Simulation summary

formula  symmetry  system  functional  remark  result
BiAlF6  R-3  electrons  HSE06 + spin-orbit coupling  The electrons are so heavy that they may hop rather than move in bands, which the calculation assumes  Seebeck coefficient α for a doping density of 1e+18/cm³ at 900 K -830 uV/K; Seebeck coefficient α for a doping density of 1e+19/cm³ at 900 K -632 uV/K; Seebeck coefficient α for a doping density of 1e+20/cm³ at 900 K -433 uV/K; Seebeck coefficient α for a doping density of 1e+21/cm³ at 900 K -231 uV/K
orthorhombic Sn₂CaO₅  Cmcm  hole transport  r²SCAN + spin-orbit coupling  -  Seebeck coefficient α for a doping density of 1e+18/cm³ at 900 K 835 uV/K; Seebeck coefficient α for a doping density of 1e+19/cm³ at 900 K 636 uV/K; Seebeck coefficient α for a doping density of 1e+20/cm³ at 900 K 438 uV/K; Seebeck coefficient α for a doping density of 1e+21/cm³ at 900 K 240 uV/K
monoclinic Al₂GaInO₆  C2/c  hole transport  r²SCAN + spin-orbit coupling  -  Seebeck coefficient α for a doping density of 1e+18/cm³ at 900 K 768 uV/K; Seebeck coefficient α for a doping density of 1e+19/cm³ at 900 K 570 uV/K; Seebeck coefficient α for a doping density of 1e+20/cm³ at 900 K 372 uV/K; Seebeck coefficient α for a doping density of 1e+21/cm³ at 900 K 178 uV/K
delafossite LuAgO2  R-3m  electrons  r²SCAN + spin-orbit coupling  -  Seebeck coefficient α for a doping density of 1e+18/cm³ at 900 K -573 uV/K; Seebeck coefficient α for a doping density of 1e+19/cm³ at 900 K -376 uV/K; Seebeck coefficient α for a doping density of 1e+20/cm³ at 900 K -190 uV/K; Seebeck coefficient α for a doping density of 1e+21/cm³ at 900 K -63 uV/K
trigonal PrLi₃Sb₂  P3̄m1  electron transport  r²SCAN + spin-orbit coupling  The undoped crystal's own electrons and holes change the coefficient by 10 μV/K or more up to 10²⁰ per cm³ at 300 K, up to 10²⁰ at 600 K and up to 10²⁰ at 900 K, and the second set's often at heavier doping and lower temperature too. Those values hang on the overlap, and on giving electrons and holes the same relaxation time. r2SCAN can close a real gap. In the DFT code and without spin-orbit coupling, HSE06 gives these bands a gap of 0.07 eV  Seebeck coefficient α for a doping density of 1e+18/cm³ at 900 K -32 uV/K; Seebeck coefficient α for a doping density of 1e+19/cm³ at 900 K -38 uV/K; Seebeck coefficient α for a doping density of 1e+20/cm³ at 900 K -89 uV/K; Seebeck coefficient α for a doping density of 1e+21/cm³ at 900 K -100 uV/K
orthorhombic ZrCuKSe₃  Cmcm  hole transport  r²SCAN + spin-orbit coupling  The undoped crystal's own electrons and holes change the coefficient by 10 μV/K or more up to 10¹⁹ per cm³ at 600 K and up to 10¹⁹ at 900 K, and the second set's often at heavier doping and lower temperature too. Those values hang on the gap, and on giving electrons and holes the same relaxation time. r2SCAN usually makes a gap too narrow. HSE06 gives these bands a gap of 0.96 eV  Seebeck coefficient α for a doping density of 1e+18/cm³ at 900 K 31 uV/K; Seebeck coefficient α for a doping density of 1e+19/cm³ at 900 K 161 uV/K; Seebeck coefficient α for a doping density of 1e+20/cm³ at 900 K 208 uV/K; Seebeck coefficient α for a doping density of 1e+21/cm³ at 900 K 75 uV/K
monoclinic Zr₂Lu₂O₇  C2/m  electron transport  HSE06 + spin-orbit coupling  -  Seebeck coefficient α for a doping density of 1e+18/cm³ at 900 K -545 uV/K; Seebeck coefficient α for a doping density of 1e+19/cm³ at 900 K -348 uV/K; Seebeck coefficient α for a doping density of 1e+20/cm³ at 900 K -164 uV/K
tetragonal Rh₂LiSi₂  P4/mbm  hole transport  r²SCAN + spin-orbit coupling  The undoped crystal's own electrons and holes change the coefficient by 10 μV/K or more up to 10²¹ per cm³ at 300 K, up to 10²¹ at 600 K and up to 10²¹ at 900 K, and the second set's often at heavier doping and lower temperature too. Those values hang on the overlap, and on giving electrons and holes the same relaxation time. HSE06 gives these bands no gap  Seebeck coefficient α for a doping density of 1e+18/cm³ at 900 K 6 uV/K; Seebeck coefficient α for a doping density of 1e+19/cm³ at 900 K 6 uV/K; Seebeck coefficient α for a doping density of 1e+20/cm³ at 900 K 6 uV/K; Seebeck coefficient α for a doping density of 1e+21/cm³ at 900 K 7 uV/K
triclinic C₁₄H₂₆N₂O₁₂Zn  P1̄  hole transport  r²SCAN + spin-orbit coupling  The holes are so heavy that they may hop rather than move in bands, which the calculation assumes  Seebeck coefficient α for a doping density of 1e+18/cm³ at 900 K 733 uV/K; Seebeck coefficient α for a doping density of 1e+19/cm³ at 900 K 534 uV/K; Seebeck coefficient α for a doping density of 1e+20/cm³ at 900 K 335 uV/K; Seebeck coefficient α for a doping density of 1e+21/cm³ at 900 K 129 uV/K
tetragonal Ga₂SbS₄  P4/nnc  electron transport  r²SCAN + spin-orbit coupling  -  Seebeck coefficient α for a doping density of 1e+18/cm³ at 900 K -741 uV/K; Seebeck coefficient α for a doping density of 1e+19/cm³ at 900 K -543 uV/K; Seebeck coefficient α for a doping density of 1e+20/cm³ at 900 K -344 uV/K; Seebeck coefficient α for a doping density of 1e+21/cm³ at 900 K -141 uV/K
tetragonal AlIn₂Sb₃  I4̄m2  electron transport  HSE06 + spin-orbit coupling  -  Seebeck coefficient α for a doping density of 1e+18/cm³ at 900 K -376 uV/K; Seebeck coefficient α for a doping density of 1e+19/cm³ at 900 K -248 uV/K; Seebeck coefficient α for a doping density of 1e+20/cm³ at 900 K -175 uV/K
trigonal AlY₂F₉  P3̄m1  electron transport  r²SCAN + spin-orbit coupling  -  Seebeck coefficient α for a doping density of 1e+18/cm³ at 900 K -582 uV/K; Seebeck coefficient α for a doping density of 1e+19/cm³ at 900 K -384 uV/K; Seebeck coefficient α for a doping density of 1e+20/cm³ at 900 K -196 uV/K; Seebeck coefficient α for a doping density of 1e+21/cm³ at 900 K -44 uV/K
orthorhombic AgNa₃O₂  Ibam  electron transport  HSE06 + spin-orbit coupling  -  Seebeck coefficient α for a doping density of 1e+18/cm³ at 900 K -583 uV/K; Seebeck coefficient α for a doping density of 1e+19/cm³ at 900 K -386 uV/K; Seebeck coefficient α for a doping density of 1e+20/cm³ at 900 K -197 uV/K
In2AlAsSe3  Cm  electrons  HSE06 + spin-orbit coupling  -  Seebeck coefficient α for a doping density of 1e+18/cm³ at 900 K -409 uV/K; Seebeck coefficient α for a doping density of 1e+19/cm³ at 900 K -221 uV/K; Seebeck coefficient α for a doping density of 1e+20/cm³ at 900 K -95 uV/K
orthorhombic ordered Hg₀.₇₅Cd₀.₂₅Se  Pmn2₁  electron transport  HSE06 + spin-orbit coupling  -  Seebeck coefficient α for a doping density of 1e+18/cm³ at 900 K -133 uV/K; Seebeck coefficient α for a doping density of 1e+19/cm³ at 900 K -106 uV/K
monoclinic ScAuSrTe₃  P2₁/m  hole transport  r²SCAN + spin-orbit coupling  The undoped crystal's own electrons and holes change the coefficient by 10 μV/K or more up to 10¹⁹ per cm³ at 600 K and up to 10¹⁹ at 900 K, and the second set's often at heavier doping and lower temperature too. Those values hang on the gap, and on giving electrons and holes the same relaxation time. r2SCAN usually makes a gap too narrow. HSE06 gives these bands a gap of 0.57 eV  Seebeck coefficient α for a doping density of 1e+18/cm³ at 900 K 26 uV/K; Seebeck coefficient α for a doping density of 1e+19/cm³ at 900 K 110 uV/K; Seebeck coefficient α for a doping density of 1e+20/cm³ at 900 K 162 uV/K; Seebeck coefficient α for a doping density of 1e+21/cm³ at 900 K 62 uV/K
trigonal Zn₂SrBaO₂Te₂  P3m1  hole transport  r²SCAN + spin-orbit coupling  -  Seebeck coefficient α for a doping density of 1e+18/cm³ at 900 K 581 uV/K; Seebeck coefficient α for a doping density of 1e+19/cm³ at 900 K 384 uV/K; Seebeck coefficient α for a doping density of 1e+20/cm³ at 900 K 196 uV/K; Seebeck coefficient α for a doping density of 1e+21/cm³ at 900 K 74 uV/K
double perovskite Ba2YBiO6  Fm-3m  electrons  r²SCAN + spin-orbit coupling  -  Seebeck coefficient α for a doping density of 1e+18/cm³ at 900 K -665 uV/K; Seebeck coefficient α for a doping density of 1e+19/cm³ at 900 K -467 uV/K; Seebeck coefficient α for a doping density of 1e+20/cm³ at 900 K -273 uV/K; Seebeck coefficient α for a doping density of 1e+21/cm³ at 900 K -106 uV/K
triclinic SrSi₇P₁₀  P1  electron transport  HSE06 + spin-orbit coupling  -  Seebeck coefficient α for a doping density of 1e+18/cm³ at 900 K -624 uV/K; Seebeck coefficient α for a doping density of 1e+19/cm³ at 900 K -428 uV/K; Seebeck coefficient α for a doping density of 1e+20/cm³ at 900 K -243 uV/K; Seebeck coefficient α for a doping density of 1e+21/cm³ at 900 K -96 uV/K
Pb(SeO3)2  P21/c  holes  r²SCAN + spin-orbit coupling  -  Seebeck coefficient α for a doping density of 1e+18/cm³ at 900 K 762 uV/K; Seebeck coefficient α for a doping density of 1e+19/cm³ at 900 K 564 uV/K; Seebeck coefficient α for a doping density of 1e+20/cm³ at 900 K 366 uV/K; Seebeck coefficient α for a doping density of 1e+21/cm³ at 900 K 177 uV/K
Mg5TeSe4  I-4m2  holes  r²SCAN + spin-orbit coupling  -  Seebeck coefficient α for a doping density of 1e+18/cm³ at 900 K 723 uV/K; Seebeck coefficient α for a doping density of 1e+19/cm³ at 900 K 524 uV/K; Seebeck coefficient α for a doping density of 1e+20/cm³ at 900 K 325 uV/K; Seebeck coefficient α for a doping density of 1e+21/cm³ at 900 K 120 uV/K
monoclinic dibarium titanate (Ba₂TiO₄)  P2₁/c  hole transport  r²SCAN + spin-orbit coupling  -  Seebeck coefficient α for a doping density of 1e+18/cm³ at 900 K 778 uV/K; Seebeck coefficient α for a doping density of 1e+19/cm³ at 900 K 580 uV/K; Seebeck coefficient α for a doping density of 1e+20/cm³ at 900 K 382 uV/K; Seebeck coefficient α for a doping density of 1e+21/cm³ at 900 K 188 uV/K
marcasite-type ruthenium ditelluride  Pnnm  electron transport  r²SCAN + spin-orbit coupling  The undoped crystal's own electrons and holes change the coefficient by 10 μV/K or more up to 10¹⁹ per cm³ at 600 K and up to 10¹⁹ at 900 K, and the second set's often at heavier doping and lower temperature too. Those values, of which some even have their sign reversed, hang on the gap, and on giving electrons and holes the same relaxation time. r2SCAN usually makes a gap too narrow. HSE06 gives these bands a gap of 0.97 eV  Seebeck coefficient α for a doping density of 1e+18/cm³ at 900 K 15 uV/K; Seebeck coefficient α for a doping density of 1e+19/cm³ at 900 K -200 uV/K; Seebeck coefficient α for a doping density of 1e+20/cm³ at 900 K -336 uV/K; Seebeck coefficient α for a doping density of 1e+21/cm³ at 900 K -177 uV/K
trigonal Cu₂YLiP₂  P3̄m1  hole transport  HSE06 + spin-orbit coupling  -  Seebeck coefficient α for a doping density of 1e+18/cm³ at 900 K -22 uV/K; Seebeck coefficient α for a doping density of 1e+19/cm³ at 900 K -20 uV/K; Seebeck coefficient α for a doping density of 1e+20/cm³ at 900 K -7 uV/K; Seebeck coefficient α for a doping density of 1e+21/cm³ at 900 K 67 uV/K